Simulation summary

Q: What does SevenNet-0 (machine-learned potential) give for C2HfN2Ti3 (space group P4/mmm, #123)?
A: The volume of the conventional unit cell is 84.44 Å³, the number of formula units Z is 1 and the volume per atom is 10.56 Å³.

Q: What does HSE06 give for B1 NY?
A: The volume of the conventional unit cell (Z = 4) is 116.5 Å³.

Q: What does CHGNet 0.3.0 (machine-learned potential) give for O5TiW (space group Amm2, #38)?
A: The volume of the conventional unit cell (14 atoms) is 187.9 Å³.

Q: What does PBEsol give for CdMgSe2 (space group R3m, #160)?
A: The volume of the conventional unit cell (hexagonal axes) is 326.2 Å³, the number of formula units Z is 3 and the volume per atom is 27.19 Å³.

Task: estimate the r2SCAN result for Au3In2Sb5 (space group R3m, #160).
Answer: volume of the conventional unit cell (hexagonal axes) 938.7 Å³, number of atoms in the cell 30 and volume per atom 31.29 Å³

Q: What does r2SCAN give for CsCl-type HgLa?
A: The volume of the conventional unit cell is 59.14 Å³ and the number of formula units Z is 1.

Task: estimate the PBEsol result for Cd5MgSe6 (space group P3m1, #156).
Answer: volume of the conventional unit cell 333.7 Å³, number of atoms in the cell 12 and volume per atom 27.81 Å³

Q: What does LDA give for SnZrO3 (space group Pm-3m)?
A: The volume of the conventional unit cell is 68.95 Å³ and the number of atoms in the cell is 5.